Simulation summary

We ran r2SCAN on TbAsSe in Pnma and found that its shear modulus is 53.4 GPa, its Young's modulus is 131 GPa, its Poisson ratio is 0.23, its density is 7.69 g/cm³, its hydrostatic bulk modulus is 80.3 GPa and its universal anisotropy index is 0.37. We ran r2SCAN on TiNi3Ge2 in P63/mmc and found that its shear modulus is 67.8 GPa, its Young's modulus is 181 GPa, its Poisson ratio is 0.33, its density is 8.14 g/cm³, its hydrostatic bulk modulus is 181 GPa and its universal anisotropy index is 0.14. When TiPt4 in P4/mmm is calculated with r2SCAN, the shear modulus is 103 GPa, the Young's modulus is 273 GPa, the Poisson ratio is 0.32, the density is 18.2 g/cm³, the hydrostatic bulk modulus is 256 GPa and the universal anisotropy index is 0.33. We ran r2SCAN on MgF2 in Pbcn and found that its shear modulus is 53.2 GPa, its Young's modulus is 136 GPa, its Poisson ratio is 0.28, its density is 3.22 g/cm³, its hydrostatic bulk modulus is 101 GPa and its universal anisotropy index is 0.44. As measured, it has a bulk modulus of 69 GPa (α-PbO2 type). As measured, MgF2 (P42/mnm) has a shear modulus of 53.9 GPa, a Young's modulus of 110 GPa and a Poisson's ratio of 0.28 (298 K). As measured, MgF2 (tetragonal, P42/mnm) has a density of 3.177 g/cm³ (single crystal, 298 K). When Sr6RhPd in C2/m is calculated with r2SCAN+rVV10, the shear modulus is 11.1 GPa, the Young's modulus is 27.7 GPa, the Poisson ratio is 0.24, the density is 3.67 g/cm³, the hydrostatic bulk modulus is 17.6 GPa and the universal anisotropy index is 0.32. We ran r2SCAN on Y3RhSn3 in C2/m and found that its shear modulus is 39.2 GPa, its Young's modulus is 101 GPa, its Poisson ratio is 0.29, its density is 6.88 g/cm³, its hydrostatic bulk modulus is 82.2 GPa and its universal anisotropy index is 0.33. We ran r2SCAN on La3Co2Al3 in C2/m and found that its shear modulus is 31.5 GPa, its Young's modulus is 81.2 GPa, its Poisson ratio is 0.29, its density is 5.74 g/cm³, its hydrostatic bulk modulus is 63.1 GPa and its universal anisotropy index is 4.2. We ran r2SCAN+rVV10 on Bi2Sn3Se6 in R-3m and found that its shear modulus is 24.8 GPa, its Young's modulus is 62.0 GPa, its Poisson ratio is 0.25, its density is 6.76 g/cm³, its hydrostatic bulk modulus is 40.0 GPa and its universal anisotropy index is 1.4. When Bi2Sn3Se6 (orthorhombic) is measured, the density is 6.883 g/cm³ (calculated from X-ray cell). We ran r2SCAN on BaLaV4As4 in P4/mmm and found that its shear modulus is 40 GPa and its Young's modulus is 101 GPa. We ran r2SCAN+U on AlV2O4 in P212121 and found that its shear modulus is 83 GPa and its Young's modulus is 214 GPa. When Co47Ga16Sn in Fmm2 is calculated with r2SCAN, the shear modulus is 85 GPa and the Young's modulus is 221 GPa. When V3Mn4Al in Pmmm is calculated with r2SCAN, the shear modulus is 84 GPa and the Young's modulus is 196 GPa. We ran r2SCAN on W2RhPt3 in C2 and found that its shear modulus is 156 GPa and its Young's modulus is 401 GPa. We ran r2SCAN on Hf3ZrN in Cm and found that its shear modulus is 71 GPa and its Young's modulus is 181 GPa. We ran r2SCAN on VMnIr6 in P-6m2 and found that its shear modulus is 164 GPa, its Young's modulus is 418 GPa, its Poisson ratio is 0.28, its density is 18.9 g/cm³, its hydrostatic bulk modulus is 315 GPa and its universal anisotropy index is 0.26. We ran r2SCAN on Y3IrPtIn3 in P-6 and found that its shear modulus is 38.5 GPa, its Young's modulus is 101 GPa, its Poisson ratio is 0.31, its density is 8.96 g/cm³, its hydrostatic bulk modulus is 88.7 GPa and its universal anisotropy index is 0.38. We ran r2SCAN on BaCr2S3 in Cmcm and found that its shear modulus is 17.1 GPa, its Young's modulus is 44.5 GPa, its Poisson ratio is 0.30, its density is 4.12 g/cm³, its hydrostatic bulk modulus is 35.1 GPa and its universal anisotropy index is 0.73. When V12MoGe3 in Pmmm is calculated with r2SCAN, the shear modulus is 83.8 GPa, the Young's modulus is 220 GPa, the Poisson ratio is 0.32, the density is 7.15 g/cm³, the hydrostatic bulk modulus is 199 GPa and the universal anisotropy index is 0.04. We ran r2SCAN+U on Ba3Mn2IrO9 in R-3m and found that its shear modulus is 56.7 GPa, its Young's modulus is 145 GPa, its Poisson ratio is 0.28, its density is 7.07 g/cm³, its hydrostatic bulk modulus is 109 GPa and its universal anisotropy index is 0.69. We ran r2SCAN+U on Fe3O2(O2)3 in R-3 and found that its shear modulus is 67 GPa and its Young's modulus is 172 GPa. When Pb3BiIr4O14 in C2/m is calculated with r2SCAN, the shear modulus is 85 GPa and the Young's modulus is 218 GPa. When IrPtGe6S2 in P-1 is calculated with r2SCAN, the shear modulus is 45.9 GPa, the Young's modulus is 120 GPa, the Poisson ratio is 0.31, the density is 7.64 g/cm³, the hydrostatic bulk modulus is 102 GPa and the universal anisotropy index is 0.77. We ran PBEsol on Ca2ZnN in Cmcm and found that its shear modulus is 17 GPa and its Young's modulus is 45 GPa. When double perovskite LiLa2NbO6 is calculated with r2SCAN, the shear modulus is 57 GPa and the Young's modulus is 144 GPa. We ran r2SCAN on Ti2V2C3 in C2/m and found that its shear modulus is 135 GPa, its Young's modulus is 336 GPa, its Poisson ratio is 0.24, its density is 5.14 g/cm³, its hydrostatic bulk modulus is 218 GPa and its universal anisotropy index is 0.11. We ran r2SCAN on LaNiAgGe2 in I-4m2 and found that its shear modulus is 48.0 GPa, its Young's modulus is 124 GPa, its Poisson ratio is 0.30, its density is 7.84 g/cm³, its hydrostatic bulk modulus is 102 GPa and its universal anisotropy index is 0.14. When post-perovskite CaPtO3 is calculated with r2SCAN, the shear modulus is 81 GPa and the Young's modulus is 209 GPa. When Ba2Fe3F10 in P21/c is calculated with r2SCAN+U, the shear modulus is 23.5 GPa, the Young's modulus is 63.2 GPa, the Poisson ratio is 0.34, the density is 4.92 g/cm³, the hydrostatic bulk modulus is 65.4 GPa and the universal anisotropy index is 0.44. We ran r2SCAN+U on BaCoP2O7 in P-1 and found that its shear modulus is 32.5 GPa, its Young's modulus is 82.8 GPa, its Poisson ratio is 0.27, its density is 4.26 g/cm³, its hydrostatic bulk modulus is 54.2 GPa and its universal anisotropy index is 1.3. When Y2FeIr4Si3 in P-4m2 is calculated with r2SCAN, the shear modulus is 68.7 GPa, the Young's modulus is 184 GPa, the Poisson ratio is 0.34, the density is 10.9 g/cm³, the hydrostatic bulk modulus is 189 GPa and the universal anisotropy index is 0.21. When Hf2ZrRh in P4/mmm is calculated with r2SCAN, the shear modulus is 54.3 GPa, the Young's modulus is 143 GPa, the Poisson ratio is 0.32, the density is 11.6 g/cm³, the hydrostatic bulk modulus is 129 GPa and the universal anisotropy index is 0.24. When YMg5Ag2 in Immm is calculated with r2SCAN, the shear modulus is 24.0 GPa, the Young's modulus is 62.4 GPa, the Poisson ratio is 0.30, the density is 4.02 g/cm³, the hydrostatic bulk modulus is 50.0 GPa and the universal anisotropy index is 3.2.